Ag4 Al1 Zn2 (Cmmm) was studied in r2SCAN meta-GGA, where its unit cell volume equals 237.6 Å³ and its number of atoms in the cell equals 14. Within r2SCAN meta-GGA, IrCu (P4/nmm) is found to have a unit cell volume (4 atoms) of 51.84 Å³. Ga2 Se5 (I4/m) was studied in r2SCAN+D3(BJ)-ATM, where its unit cell volume equals 343.5 Å³, its number of atoms in the cell equals 14 and its volume per atom equals 24.54 Å³. Within r2SCAN+rVV10, La2H5 (P4/nmm) is found to have a unit cell volume of 175.6 Å³ and a number of formula units Z of 2. Within r2SCAN meta-GGA, Pd9PtZn2 (P4/mmm) is found to have a unit cell volume (12 atoms) of 175.9 Å³. Al2 Ga3 N5 (R3m) was studied in DFT-LDA, where its unit cell volume (hexagonal axes) equals 324.2 Å³, its number of formula units Z equals 3 and its volume per atom equals 10.81 Å³. Within DFT (PBEsol), LiTiPt2 (Fm-3m) is found to have a unit cell volume of 225.0 Å³, a number of atoms in the cell of 16 and a volume per atom of 14.06 Å³. Within r2SCAN meta-GGA, Ni2 Ru1 Si8 Ti1 (P2/m) is found to have a unit cell volume of 170.8 Å³ and a number of formula units Z of 1. MgTiCuZn (F-43m) was studied in WC, where its unit cell volume equals 236.8 Å³ and its number of formula units Z equals 4. Within r2SCAN+rVV10, AgAl3Sb2Te2 (P-4m2) is found to have a unit cell volume of 238.0 Å³ and a number of atoms in the cell of 8. Within HISS+SOC, Ga1 P1 S2 Sc4 (P2/m) is found to have a unit cell volume (Z = 1) of 150.1 Å³. Within r2SCAN meta-GGA, KCaAlH6 (P312) is found to have a unit cell volume of 138.1 Å³, a number of formula units Z of 1 and a volume per atom of 15.34 Å³.